{"compound": "La3Li2Sn2", "space_group": "Immm", "system": "+1.2% biaxial strain in the (001) plane", "method": "r2SCAN", "maximum first-shell Sn–neighbour separation r_max [Å]": 2.750, "out-of-plane strain ε_⊥ for the (001) orientation [%]": -0.949}